Compound & Space group & Functional & Remark & Result \\
\hline
MnSi16Ti15 & Cm, monoclinic & r2SCAN & - & unit cell volume 940.2 Å³; number of formula units Z 2; volume per atom 14.69 Å³ \\
S2SeZn3 & P6_3mc, hexagonal & PBEsol & - & unit cell volume (12 atoms) 243.4 Å³ \\
AgAuC2N2S2 & Cc, monoclinic & r2SCAN & - & unit cell volume (Z = 4) 603.6 Å³ \\
Hf2NbO8Ti & I-4m2, tetragonal & PBEsol & - & unit cell volume 244.7 Å³; number of formula units Z 2 \\
AgRhVW & Pmmm, orthorhombic & mBEEF & - & unit cell volume (Z = 1) 57.80 Å³; volume per atom 14.45 Å³ \\
SrCuHg2F8 & P-1 & r²SCAN+U & - & unit cell volume (12 atoms) 171.6 Å³ \\
Zn2GaMg & P-1 & PET-OMAD-S (machine-learned potential) & doubtful & unit cell volume 65.38 Å³; number of formula units Z 1 \\
NTi & - & MS2 & - & unit cell volume (8 atoms) 75.36 Å³ \\
O4SiTi & C2/m, monoclinic & MACE-MPA-0 (machine-learned potential) & - & unit cell volume 246.7 Å³; number of atoms in the cell 24 \\
Li2Nb4O11 & R3c, rhombohedral & r2SCAN & - & unit cell volume (hexagonal axes, 102 atoms) 1232 Å³; volume per atom 12.08 Å³ \\
GaLa2Rh & Amm2, orthorhombic & PBEsol & - & unit cell volume 195.2 Å³; number of atoms in the cell 8; volume per atom 24.40 Å³ \\
Nb & - & GFN1-xTB (tight binding) & - & unit cell volume 38.10 Å³; number of atoms in the cell 2 \\
CuSnP2 & I-42d & PBE & - & unit cell volume (16 atoms) 352.5 Å³ \\
Cd4SeTe3 & R3m, rhombohedral & r2SCAN & - & unit cell volume (hexagonal axes) 806.7 Å³; number of formula units Z 3 \\
CsCl-type MgPd & - & r2SCAN & - & unit cell volume 31.40 Å³; number of atoms in the cell 2 \\
BiPd2 & C2/m, monoclinic & r²SCAN+rVV10 & - & unit cell volume 220.2 Å³; number of formula units Z 4 \\
CaCdO4Sn & Imma, orthorhombic & r2SCAN & - & unit cell volume 402.6 Å³; number of formula units Z 4 \\
4H-Au & P63/mmc & PET-OMat-S (machine-learned potential) & - & unit cell volume (4 atoms) 71.84 Å³ \\
AlC2MgW4 & P-6m2, hexagonal & HSE06 & - & unit cell volume 108.5 Å³; number of atoms in the cell 8; volume per atom 13.56 Å³ \\
N3NbTiZr & P3m1, trigonal & AM05 & - & unit cell volume 63.40 Å³; number of formula units Z 1 \\
Er2SbSe & R-3m & PET-OMat-S (machine-learned potential) & - & unit cell volume (hexagonal axes, 12 atoms) 314.0 Å³ \\
ordered HgS0.6Te0.4 & I4/mmm, tetragonal & LDA & - & unit cell volume (20 atoms) 458.0 Å³ \\
ScTaAl2 & P4/mmm & r2SCAN & - & unit cell volume (Z = 1) 70.96 Å³ \\
Ag3Sn & P-3m1, trigonal & CHGNet 0.3.0 (machine-learned potential) & - & unit cell volume (Z = 1) 81.72 Å³ \\